Calculated properties

Zr2Co2Ir2ZnIn [P-4m2] / DFT-r2SCAN / (ρλ)_max (worst transport axis): 21.5 ×10⁻¹⁶ Ω m²
Hf3Ti2Ir3 [P63/mcm] / DFT-r2SCAN / (ρλ)_max (worst transport axis): 26.4 ×10⁻¹⁶ Ω m²
BaCoNiP2 [I-4m2] / DFT-r2SCAN / (ρλ)_max (worst transport axis): 26.8 ×10⁻¹⁶ Ω m²
orthorhombic AgAu3Si [#38] / DFT-r2SCAN / (ρλ)_max (worst transport axis): 30.1 ×10⁻¹⁶ Ω m²
orthorhombic AgAuTi2 [#51] / DFT-r2SCAN / (ρλ)_max (worst transport axis): 27.6 ×10⁻¹⁶ Ω m²
monoclinic Fe5Rh6V [#10] / DFT-r2SCAN / (ρλ)_max (worst transport axis): 23.5 ×10⁻¹⁶ Ω m² / spin polarization P of the electric current: 44 %
monoclinic Cu3Pd6Ta [#11] / DFT-r2SCAN / (ρλ)_max (worst transport axis): 32.5 ×10⁻¹⁶ Ω m²
La2ZrIr4Ge3 [P-4m2] / DFT-r2SCAN / (ρλ)_max (worst transport axis): 40.7 ×10⁻¹⁶ Ω m²
monoclinic Ag3AuSr3 [#12] / DFT-r2SCAN / (ρλ)_max (worst transport axis): 29.3 ×10⁻¹⁶ Ω m²
tetragonal IrSiY [#129] / DFT-r2SCAN / (ρλ)_max (worst transport axis): 28.7 ×10⁻¹⁶ Ω m² / spin polarization P of the electric current: 39 %
orthorhombic Pt5Sn2Y [#71] / DFT-r2SCAN / (ρλ)_max (worst transport axis): 46.8 ×10⁻¹⁶ Ω m²